Computed values

1. orthorhombic Sr3BaO4 in Cmmm, point defect La_Ba: r2SCAN with HSE06 band edges (remark: further charges may be stable) (+1/0) level relative to the valence band maximum 4.16 eV, (+1/0) level's depth below the conduction band minimum 0.01 eV
2. trigonal CaRa2Te3 in P-3m1: r2SCAN+rVV10 shifted to the HSE06 gap computed optical absorption onset relative to E_g 0.53 eV, direct absorption onset at α = 10 μm⁻¹ 3.02 eV, coefficient of direct absorption for 589 nm light 0.00 per μm, limiting efficiency of a 0.5-micrometre-thick solar cell based on the direct absorption spectrum 4.8 %
3. trigonal MoLa2Ba3O9 in P-3m1: r²SCAN energy offset between the first and second valence bands 0.00 eV
4. amorphous Ta59Ba23Si18 oxide: r2SCAN+rVV10 (remark: a learned potential made the glass) minimum thermal conductivity at 300 K (Cahill-Pohl model) 0.70 W/(m K), high-temperature minimum thermal conductivity (Cahill model) 0.75 W/(m K), speed of sound (longitudinal) 3.89 km/s, transverse sound velocity v_t 2.15 km/s
5. tetragonal Ag5PO4Te in P4/nmm: HSE06 + spin-orbit coupling intrinsic σ/τ at 900 K 0.0016 ×10¹⁸ per Ω m s
6. orthorhombic Sr5As2OSe in Cmc21: r2SCAN+rVV10 shifted to the HSE06 gap n_∞ 2.53, high-frequency dielectric constant 6.38, n(589 nm) 2.88, birefringence in the long-wavelength limit 0.053, birefringence value (Δn) at λ = 589 nm 0.247, direct absorption onset at α = 1 μm⁻¹ 1.72 eV
7. orthorhombic MgP2 in Pna21: r²SCAN elastic stiffness constant C11 95.9 GPa, elastic stiffness constant C12 43.0 GPa, elastic stiffness constant C13 44.4 GPa, elastic stiffness constant C22 81.5 GPa, elastic stiffness constant C23 47.5 GPa, elastic stiffness constant C33 81.6 GPa
8. tetragonal Ga2ZnSiN4 in I-42m: PET-MAD-S 1.6+D3(BJ) (machine-learned potential) average κ_L at 300 K 76.90 W/(m K), lattice thermal conductivity perpendicular to the c axis at 300 K 78.20 W/(m K), c-axis lattice thermal conductivity at 300 K 74.30 W/(m K), κ_l,avg (300 K, no isotope scattering) 84.44 W/(m K)
9. tetragonal Bi3Pd4Ba2As in P-4m2: r2SCAN+rVV10 lightness in the CIE L*a*b* color space 70, CIELAB a* 13, CIE b* 14, chroma (C*_ab) 19
10. tetragonal GaNi2Si in P4/mmm: PET-OMat-S (machine-learned potential) elastic stiffness constant C44 47.09 GPa, polycrystalline Poisson's ratio ν (Hill average) 0.370, polycrystalline longitudinal elastic wave velocity v_l 5.327 km/s, polycrystalline transverse sound velocity 2.421 km/s, θ_D^el 357.0 K
11. SnMn3N antiperovskite, Mn_Sn–Sn_Mn double antisite, charge: 0: r²SCAN swap energy ΔE_swap for two nearby atoms 3.17 eV
12. orthorhombic TaCaNO2 in Imma: PBEsol computed minimum direct band gap 0.487 eV; vs measured: TaCaNO2 (perovskite, Pnma): band gap 2.4 eV
13. Mg2MnCl6, S substituting for Cl (next to 1 Mg and 2 Mn) in a sheet, 1 in 18: HSE06 (remark: doubtful) computed electronic gap between occupied and empty levels 0.830 eV
14. Zr3N in Cmme: r²SCAN Im ε_inter at ħω = 0.5 eV 72, Im ε_inter at ħω = 0.75 eV 50, Im ε_inter at ħω = 1 eV 41, Im ε_inter at ħω = 1.25 eV 31, Im ε_inter at ħω = 1.5 eV 29, Im ε_inter at ħω = 2 eV 21
15. tetragonal PbTe2 in I4/mcm: r2SCAN+rVV10 density of states at the Fermi level with spin-orbit coupling 0.07 per eV per atom
16. Ga2Te5(121)/Sr3P4(110) junction: r2SCAN+rVV10 with HSE06 band edges valence band offset ΔE_v (positive if lower in the substrate) -0.04 eV, conduction band offset ΔE_c (positive if lower in the substrate) -0.04 eV
17. orthorhombic SnTe2 in Ibam: r2SCAN+rVV10 Sn 5s electron count per atom (filled states) 1.4, DOS-weighted average of E − E_VBM over occupied Sn 5s states -7.73 eV, Sn 5p electron count per atom (filled states) 2.2, Te 5s electron count per atom (filled states) 1.8, DOS-weighted average of E − E_VBM over occupied Te 5s states -10.49 eV, Te 5p electron count per atom (filled states) 4.3
18. Co6Ni9Ga in P-6m2: r²SCAN net spin moment 1.08 Bohr magnetons per atom
19. Fe2In3VO9 in P63mc: r2SCAN+U mass density 6.08 g/cm^3, E_hull (compound itself excluded from the hull) 44 meV atom⁻¹
20. triclinic C5H9NO6P2S in P-1: r2SCAN+rVV10 N-site V_zz 2.93 ×10²¹ V/m², quadrupole asymmetry parameter for nitrogen 0.28, N quadrupolar coupling constant C_Q (absolute value) 1.45 MHz, highest zero-field quadrupole resonance frequency of the N nuclei 1.19 MHz, S-site V_zz 15.9 ×10²¹ V/m², quadrupole asymmetry parameter for sulfur 0.25
21. cubic NiFeMnSi in F-43m: r²SCAN 450 nm reflectance 42 %, 550 nm reflectance 50 %, 633 nm reflectance 53 %, 650 nm reflectance 52 %
22. tetragonal Cr4LaC4 in I4/m: r²SCAN V/N 11.6 Å³/atom
23. orthorhombic GaNb3Si in Cmmm: r²SCAN Nb 4d partial density of states at the Fermi level per eV per Nb atom 0.51, Ga 4s partial density of states at the Fermi level per eV per Ga atom 0.005, Ga 4p partial density of states at the Fermi level per eV per Ga atom 0.092, Si 3p partial density of states at the Fermi level per eV per Si atom 0.050
24. HoRe2 in P63/mmc: r²SCAN density of states at the Fermi level with spin-orbit coupling 0.71 per eV per atom
25. tetragonal In2Ba4N in I41/amd: r²SCAN formation energy per atom -0.58 eV/atom
26. orthorhombic Au2PdLa in Pmmn: r²SCAN La-site V_zz 9.67 ×10²¹ V/m², quadrupole asymmetry parameter for lanthanum 0.14, La quadrupolar coupling constant C_Q (absolute value) 48.2 MHz, highest zero-field quadrupole resonance frequency of the La nuclei 10.3 MHz, Pd-site V_zz 17.8 ×10²¹ V/m², quadrupole asymmetry parameter for palladium 0.00
27. tetragonal GeO2(110)/CsCl(110) junction: r2SCAN+rVV10 with HSE06 band edges valence band offset ΔE_v (positive if lower in the substrate) -0.635 eV, conduction band offset ΔE_c (positive if lower in the substrate) -3.47 eV
28. tetragonal Zn3Cu2Ta in P4/mmm, (110) face, 8.0-Å-thick slab: r2SCAN+SOC (remark: doubtful: it includes the strain energy of another functional's geometry) specific surface energy 1.75 J/m2
29. Ca6ZnGa5 in Cmmm: r²SCAN nearest-neighbour Ca–Ga distance 3.14 Å, nearest-neighbour Ca–Zn distance 3.16 Å
30. orthorhombic InNa3P2 in Ibam, -1% (001) biaxial strain: PBEsol (remark: doubtful) average high-frequency dielectric constant 8.013, directionally averaged long-wavelength refractive index 2.831
31. LaMg9Zn3 in C2/m: r²SCAN 450 nm reflectance 75 %, 550 nm reflectance 76 %, 633 nm reflectance 77 %, 650 nm reflectance 77 %
32. Rb3(B12H12)Cl in R-3m, electrons: HSE06 + spin-orbit coupling thermoelectric power (TEP) at 900 K with doping of 1e+18 per cubic centimetre -536 μV K⁻¹, thermoelectric power (TEP) at 900 K with doping of 1e+19 per cubic centimetre -339 μV K⁻¹, thermoelectric power (TEP) at 900 K with doping of 1e+20 per cubic centimetre -160 μV K⁻¹